Calculations on Zr2OsPdSb2 in I-42d with DFT-r2SCAN yield a Zr 4d electron count per atom (filled states) of 3.0, a VBM-referenced center of mass of the occupied Zr 4d partial DOS of -2.01 eV, an Os 5d electron count per atom (filled states) of 7.3, a VBM-referenced center of mass of the occupied Os 5d partial DOS of -2.00 eV, a Pd 4d electron count per atom (filled states) of 9.2 and a VBM-referenced center of mass of the occupied Pd 4d partial DOS of -3.90 eV.
With DFT-r2SCAN, we obtain for Mo3RhTa4 in Pmmm a Ta 5d electron count per atom (filled states) of 3.8, an occupied Ta 5d band center relative to the Fermi level of -2.50 eV, a Mo 4d electron count per atom (filled states) of 5.4, an occupied Mo 4d band center relative to the Fermi level of -2.19 eV, a Rh 4d electron count per atom (filled states) of 8.2 and an occupied Rh 4d band center relative to the Fermi level of -3.57 eV.